First-principles data

When Sc6NiRu2Ir3 (No. 12) (+3% uniaxial strain along [010], other dimensions held) is calculated with DFT (r2SCAN) (remark: without LO-TO splitting), the top zone-centre optical mode is 277 cm⁻¹. We ran DFT (PBEsol) on YRh2GeAs (No. 107) (remark: without LO-TO splitting) and found that its top zone-centre optical mode is 287 cm⁻¹.